Calculated properties

At the DFT-r2SCAN level, a neutral titanium vacancy (VTi) (site 2 of 2) in Ti3Nb3Ir2 (Pmm2) (32-atom cell, from the pure elements) shows an E_f of 3.05 eV.

According to DFT-r2SCAN, a neutral oxygen vacancy (VO) in Sr-åkermanite (Sr2MgSi2O7) (site 2c at 0 0.5 0.84, O-rich) has an E_f of 5.88 eV.

At the DFT-PBEsol level, a neutral gallium vacancy (VGa) (site 2 of 3) in In3Ga5P8 (Amm2) (32-atom cell, from the pure elements) shows an E_f of 4.09 eV.

At the r2SCAN+rVV10 level, a neutral Mo vacancy in Mo2Se3S (P-6m2) (site 1b at 0 0 0.5, Mo-rich) shows an E_f of 6.08 eV.